DFT results

We ran r²SCAN on Sr8Ag3Au2 (Cmmm) and found that its CIELAB lightness L* is 83, its CIELAB a* is 4, its b* is 12 and its colour coordinate C* (CIELAB) is 13.

We ran r²SCAN on TiGa3 on β-Ga2O3 (001) and found that its specific interface energy γ_i is 0.68 J/m2.

We ran HSE12s+SOC on ZnAl2B6 (P6/mmm) (on the lattice of MgAl2B6) and found that its calculated bandgap energy is 0.00 eV.

When rhombohedral Sn2HfSiO6 (R3) (-1% biaxial strain in the (0001) plane) is calculated with sX-LDA, the V/N is 14.5 Å3/atom.

We ran r²SCAN + spin-orbit coupling on p-type transport in trigonal BaSr2O3 (P-3m1) and found that its maximum PF/τ at 300 K is 45 ×10¹⁰ W/(m K² s) and its maximum PF/τ at 600 K is 68 ×10¹⁰ W/(m K² s).

We ran HISS+SOC on the (010) surface of K5AuCl4 (C2/m) (4.4 Å film) and found that its surface electron affinity (EA) is 1.28 eV.

We ran r²SCAN on orthorhombic Zr3NiIr2Ga2Al (Amm2) and found that its reflectance at a wavelength of 450 nm is 52 %, its reflectance at a wavelength of 550 nm is 52 %, its reflectance at a wavelength of 633 nm is 53 % and its reflectance at a wavelength of 650 nm is 52 %.

When tetragonal Zn2AlPN4 (I-4) is calculated with HSE06, the calculated direct gap E_g,dir is 5.035 eV and the hole effective mass m_h* harmonically averaged over directions is 1.099 m₀.

When orthorhombic ordered Sr1.5Ca0.5Sb (Ibam) is calculated with HSE06, the max. abs. magnetic moment per Ca atom (within atomic spheres) is 0.25 μ_B and the max. abs. magnetic moment per Sr atom (within atomic spheres) is 0.21 μ_B.

We ran r²SCAN+rVV10 on monoclinic K3CrPu2Te6 (C2/m) and found that its Cr local moment is 3.34 μ_B and its Pu local moment is 4.96 μ_B.

We ran r²SCAN+rVV10 shifted to the HSE06 gap on Na2AgBiBr6 (R3) and found that its direct absorption onset at α = 1 μm⁻¹ is 3.77 eV, its calculated optical absorption onset relative to E_g is 0.50 eV, its direct absorption onset at α = 10 μm⁻¹ is 3.79 eV, its direct optical absorption coefficient α at λ = 589 nm is 0.00 per μm and its theoretical maximum power conversion efficiency of a 0.5 μm thick solar cell from direct absorption is 0.3 %.

When orthorhombic CaSnSeS (Pmm2) is calculated with HSE06 + spin-orbit coupling, the a-axis electrical conductivity per relaxation time σ/τ of the undoped material at 300 K is 0.051 ×10¹⁸ per Ω m s, the a-axis electrical conductivity per relaxation time σ/τ of the undoped material at 600 K is 0.46 ×10¹⁸ per Ω m s, the a-axis electrical conductivity per relaxation time σ/τ of the undoped material at 900 K is 1.3 ×10¹⁸ per Ω m s, the intrinsic b-axis conductivity normalised by the relaxation time τ at 300 K is 0.068 ×10¹⁸ per Ω m s, the intrinsic b-axis conductivity normalised by the relaxation time τ at 600 K is 0.63 ×10¹⁸ per Ω m s and the intrinsic b-axis conductivity normalised by the relaxation time τ at 900 K is 1.8 ×10¹⁸ per Ω m s.

We ran r²SCAN+rVV10 and r²SCAN on monoclinic Ba2ZnBiP (P21/m) and found that its α_h is 0.687, its E_bind of the hole polaron is 12 meV, its effective mass of the hole polaron is 0.19 m₀ and its effective LO phonon energy ħω_LO is 18 meV.

We ran r²SCAN with HSE06 band edges on Al on Ge's site in CaZrGeO5 (P-1) and found that its emission FWHM at 300 K for electron capture in charge state 0 is 0.77 eV.

We ran r²SCAN + spin-orbit coupling on electrons in Ge2Sb2S5 (P-3m1) (remark: The undoped crystal's own electrons and holes change the coefficient by 10 μV/K or more up to 10²⁰ per cm³ at 300 K, up to 10²⁰ at 600 K and up to 10²¹ at 900 K, and the second set's often at heavier doping and lower temperature too. Those values hang on the overlap, and on giving electrons and holes the same relaxation time. r2SCAN can close a real gap. HSE06 gives these bands a gap of 0.07 eV) and found that its thermopower at 600 K for a doping level of 1e+18 cm⁻³ is -46 μV K⁻¹, its thermopower at 600 K for a doping level of 1e+19 cm⁻³ is -48 μV K⁻¹, its thermopower at 600 K for a doping level of 1e+20 cm⁻³ is -64 μV K⁻¹ and its thermopower at 600 K for a doping level of 1e+21 cm⁻³ is -65 μV K⁻¹.

We ran r²SCAN on rhombohedral W2Ni15GaSb2 (R-3m) and found that its V/N is 11.9 Å3/atom.